formula & symmetry & case & functional & result \\
\hline
As$_2$Ca & P2$_1$/m & - & PET-OMAD-S (machine-learned potential) & shear modulus (Hill average) 29.89 GPa; Young's modulus (Hill average) 75.23 GPa; Poisson's ratio (Hill average) 0.258; longitudinal speed of sound in a polycrystal 4.371 km/s; transverse speed of sound in a polycrystal 2.495 km/s; elastic Debye temperature 295.1 K \\
Ag$_2$InS$_4$Sc & P2/m & - & PBEsol & shear modulus (Hill average) 10.57 GPa; Young's modulus (Hill average) 29.63 GPa; median energy of the optical transitions 4.529 eV; Poisson's ratio (Hill average) 0.402; longitudinal speed of sound in a polycrystal 3.761 km/s \\
Br$_2$ILi & P6$_3$/mmc & - & MACE-MPA-0 (machine-learned potential) & shear modulus (Hill average) 7.54 GPa; Young's modulus (Hill average) 20.36 GPa; elastic constant C11 26.08 GPa; elastic constant C12 14.01 GPa; elastic constant C13 14.83 GPa; elastic constant C33 93.15 GPa \\
Mg4ZrAg & P4/mmm & - & MACE-MPA-0 (machine-learned potential) & shear modulus (Hill average) 20.28 GPa; Young's modulus (Hill average) 53.84 GPa; elastic constant C11 81.60 GPa; elastic constant C12 32.58 GPa; elastic constant C13 49.51 GPa; elastic constant C33 51.45 GPa \\
GaLa$_2$Ni$_4$Si$_3$ & P-4m2 & - & MACE-MPA-0 (machine-learned potential) & shear modulus (Hill average) 45.70 GPa; Young's modulus (Hill average) 119.0 GPa; elastic constant C11 175.0 GPa; elastic constant C12 43.48 GPa; elastic constant C13 79.06 GPa; elastic constant C33 147.3 GPa \\
Hg$_2$PbS$_6$Zn$_3$ & P1 & on the lattice of Zn3CdHg2S6 & PBEsol & shear modulus (Hill average) 11.42 GPa; Young's modulus (Hill average) 32.65 GPa; Poisson's ratio (Hill average) 0.429; longitudinal speed of sound in a polycrystal 3.821 km/s; transverse speed of sound in a polycrystal 1.347 km/s \\
BaBi2O6 & P-31m & - & PET-OMAD-S (machine-learned potential) & shear modulus (Hill average) 25.85 GPa; Young's modulus (Hill average) 69.04 GPa; elastic constant C11 144.5 GPa; elastic constant C12 81.02 GPa; elastic constant C13 42.35 GPa; elastic constant C33 71.27 GPa \\
AgGaO$_2$ & C2/m & - & PBEsol & shear modulus (Hill average) 48.90 GPa; Young's modulus (Hill average) 132.8 GPa; highest zone-centre vibration of the computed cell 652.6 cm⁻¹; Poisson's ratio (Hill average) 0.358; longitudinal speed of sound in a polycrystal 5.505 km/s; transverse speed of sound in a polycrystal 2.589 km/s \\
Ga$_3$InP$_3$Sb & Pm & - & PBEsol & shear modulus (Hill average) 37.39 GPa; Young's modulus (Hill average) 94.70 GPa; Poisson's ratio (Hill average) 0.267; Vickers hardness (empirical estimate) 5.646 GPa; longitudinal speed of sound in a polycrystal 4.962 km/s; transverse speed of sound in a polycrystal 2.800 km/s \\
Ag$_2$GaRh & P4/mmm & - & PET-MAD-S 1.6 (machine-learned potential) & shear modulus (Hill average) 51.09 GPa; Young's modulus (Hill average) 135.2 GPa; elastic constant C11 181.7 GPa; elastic constant C12 142.8 GPa; elastic constant C13 86.86 GPa; elastic constant C33 167.7 GPa \\
Co$_2$GeNi$_2$Si & P4mm & - & MACE-MPA-0 (machine-learned potential) & shear modulus (Hill average) 44.21 GPa; Young's modulus (Hill average) 122.3 GPa; elastic constant C11 196.8 GPa; elastic constant C12 180.7 GPa; elastic constant C13 133.4 GPa; elastic constant C33 287.8 GPa \\
C1 Mo1 N4 Zr4 & Imm2 & - & MACE-MPA-0 (machine-learned potential) & shear modulus (Hill average) 123.5 GPa; Young's modulus (Hill average) 319.1 GPa; Poisson's ratio (Hill average) 0.292; longitudinal speed of sound in a polycrystal 7.579 km/s; transverse speed of sound in a polycrystal 4.107 km/s; elastic Debye temperature 596.0 K \\